Computed values

orthorhombic CaHfO$_{3}$ in Pnma, orthorhombic, temperature: 300, mass of: Hf, mass: 47.9 | Boltzmann equation in r2SCAN, with Hf's mass set to 47.9 | off-diagonal share of the phonon thermal conductivity at room temperature from r2SCAN Boltzmann transport with one atomic species assigned a different mass 12.93 % | r2SCAN BTE 4ph share of heat-carrying phonon scattering at room temperature with mass substitution on one element 14.8 % | phonon mean free path at 50% cumulative lattice thermal conductivity at room temperature (BTE, r2SCAN, one element's mass changed) 18.4 nm | lattice thermal conductivity along the a axis at room temperature from the Boltzmann transport equation in r2SCAN with the atomic mass of one element changed 5.54 W/m-K | b-axis lattice thermal conductivity at room temperature (BTE, r2SCAN) with the atomic mass of one element changed 6.60 W/m-K | c-axis lattice thermal conductivity at room temperature from the Boltzmann transport equation in r2SCAN with the atomic mass of one element altered 6.38 W/m-K
hexagonal LaAl$_{2}$ in P6/mmm, hexagonal | r2SCAN | N_5d(E$_{F}$) of La in states/(eV·La atom) 0.95 | N_4f(E$_{F}$) of La in states/(eV·La atom) 0.053 | N_3p(E$_{F}$) of Al in states/(eV·Al atom) 0.25
monoclinic Ba$_{2}$SrWO$_{6}$ in P2$_{1}$/c, monoclinic | r2SCAN | b-axis electron effective mass 0.71 m_e | effective electron mass at 11° to the a direction 0.80 m_e | electron effective mass m$_{e}$* at 11° from the (001) normal 1.5 m_e
trigonal GeIBr in P3m1, trigonal | r2SCAN+rVV10 shifted to the HSE06 gap | photon energy at which the direct absorption coefficient reaches 1 μm⁻¹ 3.00 eV | computed optical absorption onset relative to E$_{g}$ 0.20 eV | photon energy at which the direct absorption coefficient reaches 10 μm⁻¹ 3.22 eV | direct-transition absorption coefficient α(589 nm) 0.00 per μm | ideal PCE at 0.5 μm absorber thickness (direct transitions only) 4.8 %
monoclinic Cu$_{2}$CdIn$_{2}$Se$_{5}$ in Cm, monoclinic | r2SCAN with spin–orbit coupling (remark: The undoped crystal's own electrons and holes change the coefficient by 10 μV/K or more up to 10¹⁹ per cm³ at 300 K, up to 10²⁰ at 600 K and up to 10²⁰ at 900 K, and the second set's often at heavier doping and lower temperature too. Those values, of which some even have their sign reversed, hang on the gap, and on giving electrons and holes the same relaxation time. r2SCAN can close a real gap. HSE06 gives these bands a gap of 0.58 eV) | undoped electrical conductivity over relaxation time along the best-conducting direction at room temperature 1.2 ×10¹⁸ per Ω m s | undoped electrical conductivity over relaxation time along the best-conducting direction at 600 K 2.4 ×10¹⁸ per Ω m s | undoped electrical conductivity over relaxation time along the best-conducting direction at 900 K 3.9 ×10¹⁸ per Ω m s | intrinsic conductivity per relaxation time σ/τ at room temperature along the second most conductive axis 0.87 ×10¹⁸ per Ω m s | intrinsic conductivity per relaxation time σ/τ at 600 K along the second most conductive axis 2.1 ×10¹⁸ per Ω m s | intrinsic conductivity per relaxation time σ/τ at 900 K along the second most conductive axis 3.6 ×10¹⁸ per Ω m s
Si3B22C4 in P1 | r2SCAN | bulk modulus B$_{0}$ 217 GPa
orthorhombic Ca$_{2}$ZrO$_{4}$ in Pbam, orthorhombic | r2SCAN | vibrational Helmholtz energy A$_{vib}$ at 50 K 61 meV atom⁻¹ | vibrational Helmholtz energy A$_{vib}$ at 100 K 60 meV atom⁻¹ | vibrational Helmholtz energy A$_{vib}$ at 200 K 52 meV atom⁻¹ | vibrational Helmholtz energy A$_{vib}$ at 298 K 36 meV atom⁻¹ | vibrational Helmholtz energy A$_{vib}$ at 600 K -49 meV atom⁻¹ | vibrational Helmholtz energy A$_{vib}$ at 1000 K -219 meV atom⁻¹
orthorhombic ordered Co$_{2}$Si$_{0.5}$Ge$_{0.5}$ in Pmn2$_{1}$, orthorhombic | LDA | magnetic moment 0.17 Bohr magnetons per atom
Ga4NAs2P in R3m | r2SCAN | density of states N(E) averaged over approximately E$_{F}$ ± 0.2 eV 0.054 states/eV per atom
tetragonal NaInSnF$_{6}$ in P4$_{2}$nm, tetragonal | HSE06 | computed E$_{g}$ 4.83 eV
magnesium gallium vanadium oxide MgGaVO4 in P4_122, no. 91, T/K = 300 | r2SCAN+U | median free path of the heat carriers 160 nm | median phonon group velocity (heat-carrying modes) 4.3 km/s | median relaxation time of heat-carrying phonons 34 ps
MgCN2 in R-3m, electrons | HSE06 with spin–orbit coupling | thermopower at room temperature for a doping level of 1e+18 cm⁻³ -588 uV/K | thermopower at room temperature for a doping level of 1e+19 cm⁻³ -391 uV/K | thermopower at room temperature for a doping level of 1e+20 cm⁻³ -200 uV/K | thermopower at room temperature for a doping level of 1e+21 cm⁻³ -61 uV/K
orthorhombic V$_{3}$Sn in Cmcm, orthorhombic, Mössbauer hyperfine parameters of 119Sn | r2SCAN | tin isomer shift referenced to SnO$_{2}$ or CaSnO$_{3}$ 1.47 mm/s | electric quadrupole splitting at the tin nucleus 0.22 mm/s | electric field gradient V$_{zz}$ at Sn -2.50 ×10²¹ V/m² | quadrupole asymmetry parameter for tin 0.51
amorphous Si73C27 at 2.199 g/cm³ | r2SCAN+rVV10 (remark: a learned potential made the glass) | c$_{v}$ (harmonic, 500 K) 0.916 J/(g K) | c$_{v}$ (harmonic, 600 K) 0.953 J/(g K)
orthorhombic UMnAl$_{2}$ in Cmcm, orthorhombic | r2SCAN | magnitude of the spin contribution to the uranium magnetic moment in the presence of SOC 0.98 μ_B | magnitude of the spin contribution to the manganese magnetic moment in the presence of SOC 0.68 μ_B | total m$_{s}$ (with SOC) 1.01 μB per formula unit
triclinic TaP$_{4}$S$_{5}$Cl$_{5}$ in P-1, triclinic | r2SCAN+rVV10 | second-order elastic constant C$_{24}$ 0.9 GPa | second-order elastic constant C$_{25}$ -3.1 GPa | second-order elastic constant C$_{26}$ 1.0 GPa | second-order elastic constant C$_{34}$ 1.5 GPa | second-order elastic constant C$_{35}$ 2.5 GPa | second-order elastic constant C$_{36}$ 0.2 GPa
monoclinic Ce$_{2}$Te$_{4}$O$_{11}$ in C2/c, monoclinic | r2SCAN+U | Pugh's ratio B/G 1.54 | v$_{l}$ 3.96 km/s | transverse elastic wave velocity v$_{t}$ 2.34 km/s | mean sound speed 2.59 km/s | θ$_{D}$ 307 K | glass limit of κ$_{lat}$ 0.76 W/m-K
hexagonal YNi$_{3}$Ga$_{2}$ in P6/mmm, hexagonal | r2SCAN | avg. Bader charge (Y) 1.73 e | avg. Bader charge (Ni) -0.55 e | avg. Bader charge (Ga) -0.04 e
monoclinic SrMoO$_{4}$ in P2$_{1}$/c, monoclinic | r2SCAN | Fröhlich polaron constant α of conduction electrons 8.55 | ⟨ħω_LO⟩ 40 meV
Cd2SnSiAs4 in I-42m | LDA | computed E$_{g}$ 0.00 eV
orthorhombic Ti$_{2}$Pt$_{3}$(010) surface in Cmcm, orthorhombic, t$_{film}$ = 4.7 Å | rev-vdW-DF2 (remark: doubtful: it includes the strain energy of another functional's geometry) | surface formation energy 1.86 J/m²
tetragonal Mn$_{2}$Au (110)/α-GaGeTe (0001) stack | r2SCAN+rVV10 (remark: this method failed a lab check: work of separation) | work per unit area to separate the interface into two free surfaces 0.627 J/m²
tetragonal NbRuRhAl in P4mm, tetragonal | r2SCAN | atomic volume 14.5 Å^3/atom
monoclinic Cd$_{2}$TeBr$_{3}$(10-2) surface in P2$_{1}$/c, monoclinic | band alignment (HSE06, as a correction to r2SCAN+rVV10) | lower of the electron and hole barriers from rutile TiO$_{2}$ at the HSE06 level -1.09 eV | HSE06 hole injection barrier from rutile TiO$_{2}$ -1.09 eV | HSE06 conduction band offset at the most stable surface relative to rutile TiO$_{2}$ 0.74 eV